Calculated properties

rhombohedral Ba3CaPdO6 [R-3c], (11-20) face, top layer 2 Ba, then 2 O, from the bulk band edges
functional: r²SCAN
E_vac − E_CBM: 1.16 eV

rhombohedral ordered Mg0.4Cd0.6S0.2Se0.8 [R3m], (11-20) face, 4.2 Å film
functional: HISS
E_vac − E_CBM: 3.29 eV

BiO2 [C2/c], (20-1) surface, ending in half a plane of Bi over 2 O, from the bulk band edges
functional: HSE06
E_vac − E_CBM: 4.22 eV

orthorhombic LaCrS3 [Pnma], (001) face, 13.0 Å film
functional: HSE06
E_vac − E_CBM: 3.95 eV

triclinic C18H32MnN2O8P2 [P-1], (111) face, top layer a half-occupied layer of H, then H, from the bulk band edges
functional: r2SCAN+rVV10
E_vac − E_CBM: 3.09 eV

hexagonal Zn4InGaO7 [P6_3/mmc], (10-10) face, top layer Zn2GaO4, then Zn4In2O6, from the bulk band edges
functional: HSE06
E_vac − E_CBM: 4.13 eV

trigonal LaFeN2 [P3_121], (10-10) face, top layer N, then LaFe, from the bulk band edges
functional: HSE06
E_vac − E_CBM: 1.97 eV

tetragonal YSc2In2N5 [I4/mmm], (110) face, 4.6 Å film
functional: r²SCAN
E_vac − E_CBM: 3.36 eV